Within r²SCAN, CsSrCuF$_6$ [Imma] is found to have a ΔE$_f$ of -2.9 eV atom⁻¹. Hg$_2$Be$_5$S$_7$ [I$\bar{4}$m2] was studied in optB88-vdW (remark: doubtful: it includes the strain energy of another functional's geometry), where its ΔE$_f$ equals -0.9 eV atom⁻¹. Within r²SCAN, ordered Ta$_{0.25}$Nb$_{0.75}$ [Fm$\bar{3}$m] is found to have a ΔE$_f$ of 0.0 eV atom⁻¹. Within r²SCAN, KSn [I4$_1$/acd] is found to have a ΔE$_f$ of -0.4 eV atom⁻¹. Within PBEsol, LaCoAuGa$_2$ [P4/nmm] is found to have a ΔE$_f$ of -0.5 eV atom⁻¹. Within PET-OMat-S (machine-learned potential), La$_2$PtCuN [P4/mmm] is found to have a ΔE$_f$ of -0.9 eV atom⁻¹. BaAg3Ga [I4mm] was studied in PET-OMAD-S (machine-learned potential), where its ΔE$_f$ equals -0.2 eV atom⁻¹. K$_2$PuBr$_2$Cl$_4$ [C2/m] was studied in r2SCAN+U, where its ΔE$_f$ equals -2.1 eV atom⁻¹. Within GAM, YRh2NiB [P4/mmm] is found to have a ΔE$_f$ of -0.6 eV atom⁻¹. Pd$_8$Al$_{21}$ [I4$_1$/a] was studied in r²SCAN, where its ΔE$_f$ equals -0.6 eV atom⁻¹. AlBiS2 [P2/c] was studied in RPA@r2SCAN (remark: doubtful: it includes the strain energy of another functional's geometry), where its ΔE$_f$ equals -1.0 eV atom⁻¹. Within r²SCAN, TiRhPtSn [I$\bar{4}$m2] is found to have a ΔE$_f$ of -0.7 eV atom⁻¹.